crystal, symmetry, system, theory, result
AgK3O6Pb2, "C2/m, No. 12", -, hybrid DFT (HSE06), calculated E_gap 1.28 eV
CaAgF5, P-1, -, hybrid DFT (HSE06), E_f -2.27 eV per atom
O3Sc2, "Pbca, No. 61", ε_biax = +1.2% in the (100) plane, PET-OMAD-S (machine-learned potential), "energy relative to the unstrained structure 2.997 meV/atom; average in-plane normal stress (+ tensile, − compressive) 3.502 GPa"
As2InLiO7, "C2, No. 5", -, AFQMC on the volume (with the RPA's size correction), AFQMC bulk modulus 96.6 GPa; AFQMC equilibrium volume 12.55 Å³/atom; relative change in cell volume on going from DFT to auxiliary-field QMC -0.9 %
LiCa3Sb2H, Pnma, -, DFT (r2SCAN), E_f -1.09 eV per atom
CrMn3S6, "R-3, No. 148", -, DFT (r2SCAN), mean on-site interatomic force constant (IFC) for Mn 132 N/m; mean on-site interatomic force constant (IFC) for Cr 128 N/m; mean on-site interatomic force constant (IFC) for S 101 N/m
AgGaGeO4 (112), "I-4, No. 82", "outermost layer a half-occupied layer of O, subsurface 2 O and AgGaGe, from the bulk band edges", hybrid DFT (HSE06), surface EA 5.36 eV
FO2V, "P212121, No. 19", -, DFT (r2SCAN), main component Vzz of the EFG tensor at V 7.32 ×10²¹ V/m²; asymmetry parameter of the electric field gradient at V 0.69; magnitude of the V quadrupole coupling constant 9.21 MHz; highest NQR transition frequency for V 1.87 MHz; main component Vzz of the EFG tensor at F 8.27 ×10²¹ V/m²; asymmetry parameter of the electric field gradient at F 0.06